Computed values

When Zr2CN (P4/mmm) is calculated with r2SCAN meta-GGA, the mean on site force constant (Zr) is 243 N/m, the mean on site force constant (C) is 210 N/m and the mean on site force constant (N) is 179 N/m. When a sulfur-on-nitrogen antisite (S(N)) in Hf2N2S (P-3m1) is calculated with HSE06 hybrid DFT, the transition level above valence band (+1/0) is 1.75 eV and the transition level below conduction band (+1/0) is 0.01 eV. We ran r2SCAN with HSE06 band edges on Pb on Bi's site in Bi12SnO20 (I23) (in the growth that favours it most) and found that its formation energy with Fermi level in mid gap is 0.34 eV. We ran r2SCAN meta-GGA on FeRh4Zn2Ge (P4/mmm) and found that its mean interband ε2 from 800 to 2500 nm is 25. When La4PdPTe2 (P2/m) is calculated with r2SCAN+rVV10, the mean Bader charge (La) is 1.55 e, the mean Bader charge (Pd) is -1.65 e, the mean Bader charge (P) is -1.87 e and the mean Bader charge (Te) is -1.34 e. When MgZrZn (I4mm) is calculated with r2SCAN meta-GGA, the resistivity times mean free path along worst axis is 45.6 ×10⁻¹⁶ Ω m² and the spin polarisation of current is -10 %. We ran r2SCAN meta-GGA on PdAs2O6 (P-31m) and found that its rms displacement along one axis at 0 K (Pd) is 0.033 Å, its rms displacement along one axis at 0 K (As) is 0.032 Å and its rms displacement along one axis at 0 K (O) is 0.050 Å. We ran r2SCAN+DMFT at 600 K with a fixed double counting, paramagnetic, from the conductivity under 0.5 eV on FeSi2 (P4/mmm) (double counting: fixed, bands: r2scan, kelvin: 600, wavelength: 5000) and found that its plasma energy of the conductivity under 0.5 eV by DMFT is 3.01 eV.